First-principles data

With DFT-LDA, we obtain for Ga2AlN3 (P3m1) a conventional cell volume of 65.25 Å³ and a number of formula units Z of 1.
With HSE06 hybrid DFT, we obtain for ZrMoO5 (C2/c, monoclinic) a unit cell volume of 488.9 Å³ and a number of atoms in the cell of 28.
With r2SCAN meta-GGA, we obtain for Ta3WMo (C2/m) a volume of the unit cell (20 atoms) of 340.0 Å³.
Calculations on YZn2Al3 (P6/mmm, hexagonal) with DFT-LDA yield a volume of the unit cell (6 atoms) of 102.7 Å³.
Calculations on Ni4(SeO3)2ClF3 (Pc, monoclinic) with r2SCAN meta-GGA yield a unit-cell volume of 398.4 Å³ and a number of formula units Z of 2.
With PET-MAD-S 1.6 (machine-learned potential), we obtain for ZrC (R3m) a volume of the conventional unit cell (hexagonal axes) of 162.1 Å³ and a number of formula units Z of 6.
Calculations on CuAlGeSe4 (I-4, tetragonal) with r²SCAN+rVV10 yield a volume of the unit cell of 321.2 Å³ and a number of atoms in the cell of 14.
With vdW-DF-C09, we obtain for NaBaBi (F-43m, cubic) a cell volume (12 atoms) of 499.1 Å³.
Calculations on TaNbW2 (Fm-3m, cubic) with DFT (PBEsol) yield a volume of the unit cell of 264.0 Å³ and a number of atoms in the cell of 16.
With vdW-DF3-opt1, we obtain for ScWN3 (R3c) a unit cell volume (hexagonal axes) of 343.5 Å³ and a number of atoms in the cell of 30.
Calculations on K2VO(P2O7) (P4bm, tetragonal) with r²SCAN+U yield a volume of the unit cell of 371.8 Å³ and a number of formula units Z of 2.
With r²SCAN+rVV10, we obtain for Sn3GeTe4 (R3m, rhombohedral) a unit-cell volume (hexagonal axes) of 748.3 Å³ and a number of formula units Z of 3.
With r²SCAN+rVV10, we obtain for Li2ReI6 (P-31m, trigonal) (remark: not the ground state) a volume of the unit cell (Z = 1) of 295.6 Å³ and a volume per atom of 32.84 Å³.
Calculations on Ca2MnI6 (R-3) with r²SCAN+rVV10 yield a volume of the unit cell (hexagonal axes) of 1024 Å³, a number of formula units Z of 3 and a volume per atom of 37.92 Å³.
Calculations on TiZrCN (P4/mmm) with PET-OMAD-S (machine-learned potential) yield a volume of the conventional unit cell (4 atoms) of 43.92 Å³ and a volume per atom of 10.98 Å³.
With r2SCAN meta-GGA, we obtain for Ca3(PO4)2 (R-3, rhombohedral) a volume of the unit cell (hexagonal axes, 39 atoms) of 444.2 Å³.